{"formula": "Ca₃Pd₄P₄", "sg": "Immm", "xc": "r²SCAN", "bulk modulus B_0 [GPa]": 103}
{"formula": "rock-salt HoP", "xc": "r²SCAN", "bulk modulus B_0 [GPa]": 94}
{"formula": "HoAsO₄", "sg": "I4₁/amd", "xc": "r²SCAN", "bulk modulus B_0 [GPa]": 148}
{"formula": "SrTi2O5", "sg": "Cmcm", "xc": "r²SCAN", "bulk modulus B_0 [GPa]": 148}
{"formula": "CoP", "sg": "Pnma", "xc": "r²SCAN", "bulk modulus B_0 [GPa]": 200}
{"formula": "TbCuGe", "sg": "P6₃mc", "xc": "r²SCAN", "bulk modulus B_0 [GPa]": 87}
{"formula": "BaRuAs", "sg": "P4/nmm", "xc": "r2SCAN+rVV10", "bulk modulus B_0 [GPa]": 34}
{"formula": "Tl₂MnTeO₆", "sg": "P-31c", "xc": "r²SCAN", "bulk modulus B_0 [GPa]": 28}
{"formula": "CrCo₂Ni₆", "sg": "Fmmm", "xc": "r²SCAN", "bulk modulus B_0 [GPa]": 198}
{"formula": "Ca₂AgAu₃Ga₄", "sg": "P-4m2", "xc": "r²SCAN", "bulk modulus B_0 [GPa]": 82}
{"formula": "Nb₂VSn", "sg": "Ama2", "xc": "r²SCAN", "bulk modulus B_0 [GPa]": 154}
{"formula": "La₄GeTe₃", "sg": "I4/mmm", "xc": "r2SCAN+rVV10", "bulk modulus B_0 [GPa]": 60}
{"formula": "ZrAg₃S₄", "sg": "P-43m", "xc": "GGA-PBEsol", "bulk modulus B_0 [GPa]": 27}
{"formula": "Nb₆CuP₂", "sg": "P-62m", "xc": "GGA-PBEsol", "bulk modulus B_0 [GPa]": 208}
{"formula": "Lu2CI2", "sg": "P-3m1", "xc": "r2SCAN+rVV10", "bulk modulus B_0 [GPa]": 42}
{"formula": "half-Heusler MnPdSb", "xc": "r²SCAN", "bulk modulus B_0 [GPa]": 103}